DFT-r2SCAN gives Pb2Ti4O9F2(110) surface [C2/m] (Pb termination above O, from the bulk band edges) a surface ionisation energy of 6.55 eV.
r2SCAN+U predicts that Ti2Si2O7 [C2/m] has a largest atomic magnetic moment of 0.73 μ_B, a net magnetization of 0.00 T and a magnetic energy difference ΔE = E_other − E_FM (lowest-energy other order) of -10 meV per magnetic atom.
r2SCAN with HSE06 band edges predicts that B on Si's site in 2H-SiC [P63mc] (in the growth that favours it most) has a midgap formation energy of 1.31 eV.
DFT-r2SCAN predicts that Ba2Rh4InSb3 [P-4m2] has a Ba 5d partial density of states at the Fermi level per eV per Ba atom of 0.52, a Rh 4d partial density of states at the Fermi level per eV per Rh atom of 0.69, an In 5s partial density of states at the Fermi level per eV per In atom of 0.065, an In 5p partial density of states at the Fermi level per eV per In atom of 0.57, a Sb 5s partial density of states at the Fermi level per eV per Sb atom of 0.042 and a Sb 5p partial density of states at the Fermi level per eV per Sb atom of 0.48.
r2SCAN with HSE06 band edges predicts that a Co_W center in La6WO12 [R-3] (remark: further charges may be stable) has a N_unpaired (q = +2) of 3, a N_unpaired (q = +1) of 4, a N_unpaired (q = -1) of 2, a N_unpaired (q = -3) of 4 and a N_unpaired (q = -4) of 3.
DFT-r2SCAN gives YRhAg2 [P4/mmm] an Y 4d orbital occupancy per atom of 2.1, a centroid of the occupied Y 4d PDOS (E_F = 0) of -3.38 eV, a Rh 4d orbital occupancy per atom of 8.6, a centroid of the occupied Rh 4d PDOS (E_F = 0) of -2.58 eV, an Ag 4d orbital occupancy per atom of 9.8 and a centroid of the occupied Ag 4d PDOS (E_F = 0) of -5.75 eV.
r2SCAN+rVV10 predicts that Mo (110) on MoC (10−11) has an interfacial cleavage energy of 4.62 J/m2, a work of adhesion (capped at twice the metal surface energy) of 4.62 J/m2, a contact angle of 68 degrees and an equilibrium interface separation d_eq of 2.12 Å.
r2SCAN+U predicts that Co2P2O7 [P-1] has a bulk-to-shear modulus ratio of 2.44, a longitudinal wave speed c_L of 7.31 km s⁻¹, a transverse speed of sound of 3.76 km s⁻¹, a mean acoustic wave velocity of 4.21 km s⁻¹, a Debye temperature of 567 K and a minimum lattice thermal conductivity of 1.7 W/(m·K).
r2SCAN+rVV10 gives tetragonal ZnSnAs2 (110) covered by trigonal HfTe2 (0001) (remark: this method failed a lab check: work of separation) a work of separation (WoS) of 0.23 J/m2.
r2SCAN+rVV10 predicts that Tl3Mg2PaSe6 [C2/m] has a Tl 6s orbital occupancy per atom of 1.9, a VBM-referenced center of mass of the occupied Tl 6s partial DOS of -4.47 eV, a Tl 6p orbital occupancy per atom of 1.0, a Pa 6d orbital occupancy per atom of 2.8, a Pa 5f orbital occupancy per atom of 1.7 and a VBM-referenced center of mass of the occupied Pa 5f partial DOS of -1.26 eV.
r2SCAN+rVV10 gives Rb3Au3Cl8 [C2/c] an energy above hull (E_hull) of 0.0 meV atom⁻¹, an E_coh per atom of 3.03 eV atom⁻¹, a density of 4.88 g/cm3 and a formation energy with SOC of -1.284 eV atom⁻¹.
r2SCAN+rVV10 gives La8As3PSe4 [R-3m] a volume of 28.6 Å^3/atom.
r2SCAN+rVV10 predicts that BaN2Br2 [P-3m1] has a mean Bader effective charge Q_B of Ba of 1.59 e, a mean Bader effective charge Q_B of N of -0.03 e and a mean Bader effective charge Q_B of Br of -0.77 e.
r2SCAN+rVV10 predicts that Sr4BiPO [I4mm] has a shortest Sr–O distance of 2.44 Å, a shortest Sr–P distance of 3.06 Å and a shortest Sr–Bi distance of 3.36 Å.
r2SCAN+rVV10 with HSE06 band edges predicts that V on Al's site in Ba2CaAl2P4 [C2/m] has a (+1/+2) double donor level above the valence band of 0.00 eV, a (+1/+2) double donor level below the conduction band of 1.01 eV, a (0/+1) donor level above the valence band of 0.36 eV and a (0/+1) donor level below the conduction band of 0.65 eV.
r2SCAN+rVV10 predicts that SmYbSe3 [Cmcm] has a mean Bader effective charge Q_B of Sm of 1.87 e, a mean Bader effective charge Q_B of Yb of 1.74 e and a mean Bader effective charge Q_B of Se of -1.20 e.